formula & space group & case & method & result \\
\hline
GaCrSnO6 & P42nm & - & r²SCAN+U & field gradient Vzz (Ga) 2.57 ×10²¹ V/m²; field gradient's asymmetry (Ga) 0.41; quadrupole coupling size (Ga) 10.6 MHz; highest NQR line (Ga) 5.46 MHz; field gradient Vzz (Cr) 7.43 ×10²¹ V/m²; field gradient's asymmetry (Cr) 0.17 \\
BaZn2GaSi & I4mm & - & r²SCAN & volume 21.1 Å³ per atom \\
GaTiV2O6 & R3 & - & HSE & sizes of the largest moments within atomic spheres (V) 2.04 μB \\
Nd2Mn3Cu9As7 & P-6 & - & r²SCAN & states at the Fermi level 0.084 per eV per atom \\
Mg4SnSiO8 & I-4 & - & r²SCAN & lowest optical phonon at the zone centre (negative if imaginary) 103.4 cm⁻¹; mean electronic relative permittivity 2.870; long-wavelength refractive index (mean over directions) 1.694; birefringence (extraordinary less ordinary index) 0.001 \\
BaCo2As2O8 & R-3 & neutral O vacancy (V_O), 6c position, (x, y, z) = (0, 0, 0.35), oxygen-rich environment & r²SCAN+U & change of net moment 0.0 μB \\
CoMn7 & Im-3m & - & Meep, on r²SCAN & contrast of the mask's dense lines 93.6 %; mask's difference in best focus between two pitches 12.9 nm \\
C10H14B2CdCl4N2O4 & P-1 & - & r²SCAN+rVV10 & gap slope with pressure 73.8 meV/GPa; theoretical gap slope with log volume -1.24 eV; theoretical least direct gap slope with log volume 0.96 eV; hydrostatic bulk modulus 16.8 GPa \\
AgErGe & P-62m & - & r²SCAN & states at the Fermi level 0.099 per eV per atom \\
PtSi2O4 & P21/c & - & r²SCAN+rVV10 & volume 10.5 Å³ per atom \\
UPbCa2O6 & R3 & - & r²SCAN shifted to the HSE06 gap & refractive index at 589 nm (across c) 2.17; refractive index at 589 nm (along c) 2.16 \\
MnCrSb2 & P-3m1 & - & r²SCAN & volume 21.7 Å³ per atom \\